{"compound": "SrSmNiO4", "space_group": "I4mm", "method": "DFT (r2SCAN)", "remark": "4f moments left out; the magnetic order is undecided", "lead of parallel spins over the best other order [meV per magnetic atom]": -4}
{"compound": "Li8Mn3Si4O15", "space_group": "Cm", "method": "r²SCAN+U", "remark": "the magnetic order is undecided", "lead of parallel spins over the best other order [meV per magnetic atom]": -174}